First-principles data

Sn2Ag2Mg2Sr (space group R-3m) | DFT (r2SCAN) | bare conduction-electron plasma energy Ep: 3.89 eV | smallest principal Drude plasma energy ħω_p: 3.14 eV | position of the lowest plasmon resonance: 11.41 eV | solar absorptance at zero transmittance: 52 % | visible light transmission (VLT) through a 10 nm film: 22 % | hyperbolic window width: 0.00 eV
AuCu2Ni (space group I-4m2) | DFT (r2SCAN) | bare conduction-electron plasma energy Ep: 6.05 eV | smallest principal Drude plasma energy ħω_p: 5.93 eV | −ε′/ε″ (633 nm): 0.37 | solar absorptance at zero transmittance: 34 % | visible light transmission (VLT) through a 10 nm film: 24 % | hyperbolic window width: 0.00 eV